Simulation summary

At the r2SCAN+rVV10 level, Sr<sub>2</sub>IrSbN (space group P4/mmm) shows a conventional cell volume of 120.6 Å³ and a number of formula units Z of 1.
At the DFT-LDA level, NbMo<sub>3</sub>S<sub>8</sub> (space group P-6m2) shows a cell volume (Z = 1) of 207.1 Å³ and a volume per atom of 17.26 Å³.
According to PET-OMat-S (machine-learned potential), Cu<sub>5</sub>SnGe (space group P4/mmm) has a volume of the conventional unit cell of 103.7 Å³ and a number of formula units Z of 1.
According to MACE-MPA-0 (machine-learned potential), InCuO (space group Cmme) has a conventional cell volume of 212.0 Å³ and a number of formula units Z of 4.
According to AM05, ZnTlAlSeTe<sub>3</sub> (space group P1) has a conventional cell volume of 215.8 Å³ and a number of atoms in the cell of 7.
According to r²SCAN, NiFe<sub>2</sub>InTe<sub>3</sub> (space group C2/m) has a unit-cell volume of 645.7 Å³ and a number of formula units Z of 4.
At the r²SCAN level, Ti<sub>2</sub>C (dititanium carbide) (space group Pnma) shows a conventional cell volume of 159.0 Å³, a number of formula units Z of 4 and a volume per atom of 13.25 Å³.
At the MACE-MPA-0 (machine-learned potential) level, BaMgAu2Si2 (space group P-3m1) shows a unit cell volume of 131.3 Å³ and a number of atoms in the cell of 6.
At the r²SCAN level, Mg3InGa12 (space group P4/mmm) shows a unit cell volume of 294.2 Å³ and a number of atoms in the cell of 16.
According to GGA-PBEsol, LaBiO<sub>2</sub>Cl<sub>2</sub> (space group P4mm) has a volume of the unit cell of 111.7 Å³ and a number of formula units Z of 1.
At the DFT-LDA level, alpha-tin monoxide (space group P4/nmm) shows a cell volume of 66.68 Å³ and a number of atoms in the cell of 4.
At the HSE level, yellow-phase cesium lead triiodide shows a volume of the unit cell (Z = 4) of 949.0 Å³.
At the r²SCAN level, Ag<sub>2</sub>Te<sub>3</sub> (space group Immm) shows a unit-cell volume (Z = 2) of 288.3 Å³.
According to r²SCAN, CuCrS<sub>2</sub> (copper chromium disulfide) (space group R3m) has a unit cell volume (hexagonal axes) of 196.1 Å³ and a number of atoms in the cell of 12.
At the r2SCAN+rVV10 level, Li2InGaTe2Se2 (space group C2) shows a conventional cell volume of 440.6 Å³, a number of formula units Z of 2 and a volume per atom of 27.54 Å³.
At the WC level, Ta3Nb4 (space group I4/mmm) shows a unit cell volume (Z = 2) of 248.0 Å³.